DFT results

Sr<sub>3</sub>Pb<sub>2</sub>SnSe<sub>6</sub> (C2/m, monoclinic), 119Sn Mössbauer parameters; r2SCAN+rVV10; Sn isomer shift δ (vs. CaSnO<sub>3</sub> or SnO<sub>2</sub>): 4.02 mm/s; electric quadrupole splitting at the tin nucleus: -0.04 mm/s; Sn-site V<sub>zz</sub>: 0.43 ×10²¹ V/m²; (V<sub>xx</sub> − V<sub>yy</sub>)/V<sub>zz</sub> at the Sn site: 0.23
ScRhSn<sub>2</sub> (Cmcm, orthorhombic), 119Sn Mössbauer parameters; r²SCAN; Sn isomer shift δ (vs. CaSnO<sub>3</sub> or SnO<sub>2</sub>): 1.74 mm/s; electric quadrupole splitting at the tin nucleus: -1.18 mm/s; Sn-site V<sub>zz</sub>: 13.5 ×10²¹ V/m²; (V<sub>xx</sub> − V<sub>yy</sub>)/V<sub>zz</sub> at the Sn site: 0.58
Tl2CdSnTe4 (I-42m), 119Sn Mössbauer spectrum; r2SCAN+rVV10; Sn isomer shift δ (vs. CaSnO<sub>3</sub> or SnO<sub>2</sub>): 1.89 mm/s; electric quadrupole splitting at the tin nucleus: -0.03 mm/s; Sn-site V<sub>zz</sub>: 0.33 ×10²¹ V/m²; (V<sub>xx</sub> − V<sub>yy</sub>)/V<sub>zz</sub> at the Sn site: 0.00
TiNbSn<sub>2</sub>Sb<sub>2</sub> (P4mm, tetragonal), 119Sn Mössbauer parameters; r²SCAN; Sn isomer shift δ (vs. CaSnO<sub>3</sub> or SnO<sub>2</sub>): 1.80 mm/s; electric quadrupole splitting at the tin nucleus: 1.29 mm/s; Sn-site V<sub>zz</sub>: -15.6 ×10²¹ V/m²; (V<sub>xx</sub> − V<sub>yy</sub>)/V<sub>zz</sub> at the Sn site: 0.00
Mg2Au2Sn (P4/mbm), 119Sn Mössbauer spectrum; r²SCAN; Sn isomer shift δ (vs. CaSnO<sub>3</sub> or SnO<sub>2</sub>): 2.30 mm/s
Ga<sub>2</sub>Al<sub>2</sub>Sn (P4/mbm, tetragonal), 119Sn Mössbauer parameters; r²SCAN; Sn isomer shift δ (vs. CaSnO<sub>3</sub> or SnO<sub>2</sub>): 2.67 mm/s; electric quadrupole splitting at the tin nucleus: 0.90 mm/s; Sn-site V<sub>zz</sub>: -10.9 ×10²¹ V/m²; (V<sub>xx</sub> − V<sub>yy</sub>)/V<sub>zz</sub> at the Sn site: 0.00
Ca<sub>2</sub>AgSn (P4/mmm, tetragonal), 119Sn Mössbauer parameters; r²SCAN; Sn isomer shift δ (vs. CaSnO<sub>3</sub> or SnO<sub>2</sub>): 2.08 mm/s; electric quadrupole splitting at the tin nucleus: -1.33 mm/s; Sn-site V<sub>zz</sub>: 16.0 ×10²¹ V/m²; (V<sub>xx</sub> − V<sub>yy</sub>)/V<sub>zz</sub> at the Sn site: 0.00
GaTiSnCl<sub>6</sub> (C2, monoclinic), 119Sn Mössbauer parameters; r2SCAN+rVV10; Sn isomer shift δ (vs. CaSnO<sub>3</sub> or SnO<sub>2</sub>): 4.14 mm/s; electric quadrupole splitting at the tin nucleus: 0.57 mm/s; Sn-site V<sub>zz</sub>: 6.00 ×10²¹ V/m²; (V<sub>xx</sub> − V<sub>yy</sub>)/V<sub>zz</sub> at the Sn site: 1